Q: What does GGA-PBE give for TiVGe2Si2 in F222, No. 22?
A: The unit cell volume (Z = 4) is 346.5 Å³.

Task: estimate the DFT-LDA result for the barium strontium bismuth antimonide BaSr3BiSb in Imm2, No. 44.
Answer: unit cell volume 435.9 Å³ and number of atoms in the cell 12

Q: What does HSE06+D3 give for BaAt2 in P-3m1?
A: The unit cell volume is 168.4 Å³ and the number of atoms in the cell is 3.

Task: estimate the GGA-PBEsol result for B2 ZrCo in Pm-3m.
Answer: volume of the conventional unit cell (Z = 1) 30.86 Å³ and volume per atom 15.43 Å³

Task: estimate the r²SCAN result for MnCuAl2 intermetallic in P4/mmm, No. 123.
Answer: volume of the conventional unit cell (Z = 1) 53.32 Å³

Task: estimate the r²SCAN result for the palladium silver antimonide Pd3Ag2Sb2 in R-3m, No. 166.
Answer: volume of the unit cell (hexagonal axes) 383.5 Å³ and number of formula units Z 3

Task: estimate the r²SCAN result for Rb3Ba4AgHf4Nb4O24 in P-43m, No. 215.
Answer: volume of the conventional unit cell 552.4 Å³ and number of atoms in the cell 40

Q: What does MACE-MPA-0 (machine-learned potential) give for TiSn2GeO8 in P-1, No. 2?
A: The unit-cell volume is 136.3 Å³, the number of atoms in the cell is 12 and the volume per atom is 11.36 Å³.

Task: estimate the r²SCAN result for NbWO5 in I4mm.
Answer: unit cell volume 257.4 Å³, number of formula units Z 2 and volume per atom 18.38 Å³

Q: What does MACE-MPA-0 (machine-learned potential) give for YAlSi2O7 in C2, No. 5?
A: The volume of the conventional unit cell is 248.3 Å³, the number of atoms in the cell is 22 and the volume per atom is 11.29 Å³.

Task: estimate the N12 result for the iridium platinum nickel silicide Ir2PtNiSi4 in Amm2, No. 38.
Answer: unit cell volume (16 atoms) 209.3 Å³

Q: What does r²SCAN+U give for the silver nickel iron fluoride AgNiFeF6 in P42nm, No. 102?
A: The volume of the conventional unit cell (18 atoms) is 232.4 Å³ and the volume per atom is 12.91 Å³.

Task: estimate the MACE-MPA-0 (machine-learned potential) result for Cd3ZnSeTe3 in Cm.
Answer: cell volume (16 atoms) 531.2 Å³ and volume per atom 33.20 Å³

Task: estimate the GGA-PBEsol result for the neptunium germanide NpGe3 in P4/mmm, No. 123.
Answer: conventional cell volume 71.63 Å³ and number of atoms in the cell 4

Q: What does GGA-PBEsol give for LaAgSbF in P4/nmm, No. 129?
A: The cell volume (8 atoms) is 164.1 Å³ and the volume per atom is 20.52 Å³.

Q: What does DFT-LDA give for the calcium iridium cobalt silicide CaIrCoSi2 in I-4m2, No. 119?
A: The cell volume (10 atoms) is 152.7 Å³ and the volume per atom is 15.27 Å³.